Computed values

At the DFT-r2SCAN level, In4AsSb3 in P-4m2 shows a cell volume of 268.0 Å³ and a number of formula units Z of 1.

According to r²SCAN+rVV10, TlPaBr6 in R-3 has a unit cell volume (hexagonal axes, Z = 3) of 875.5 Å³.

According to PET-MAD-S 1.6 (machine-learned potential), Pb2Hg3S4Se in R3m has a volume of the conventional unit cell (hexagonal axes, 30 atoms) of 908.3 Å³.

At the DFT (LDA) level, GeSiO4 in Cmmm shows a unit cell volume (12 atoms) of 101.3 Å³.

According to DFT-r2SCAN, In4As3P in P-43m has a unit-cell volume of 222.2 Å³ and a number of atoms in the cell of 8.

According to DFT-PBE, D022 VAl3 has a cell volume V (8 atoms) of 117.8 Å³ and a volume per atom of 14.73 Å³.

According to r²SCAN+rVV10, KLiAl2Sb2 in P-6m2 has a conventional cell volume of 161.5 Å³, a number of atoms in the cell of 6 and a volume per atom of 26.92 Å³.

At the DFT-r2SCAN level, SiGe in Pmma shows a volume of the conventional unit cell of 85.62 Å³ and a number of formula units Z of 2.